Computed values

Compound  Space group  Method  Result
Ba2Zn3S5  No. 65  r2SCAN  conventional cell volume (20 atoms) 505.8 Å³
fluorite-type AuGa2  -  r2SCAN  conventional cell volume 227.2 Å³; number of formula units Z 4
MnFeNi6  P4/mmm  MEAM (force field)  conventional cell volume (16 atoms) 180.2 Å³
LaSeF  P63/mmc  r2SCAN  cell volume V 127.2 Å³; number of formula units Z 2
magnesium metavanadate  No. 139  r2SCAN  volume of the conventional unit cell (36 atoms) 991.1 Å³
AgPt3B  P6/mmm  r2SCAN  cell volume V 146.6 Å³; number of formula units Z 2
Ir2B  No. 194  r2SCAN  volume of the conventional unit cell 71.04 Å³; number of atoms in the cell 6
α-zinc phosphide  No. 137  PET-OMAD-S (machine-learned potential)  cell volume 716.2 Å³; number of formula units Z 8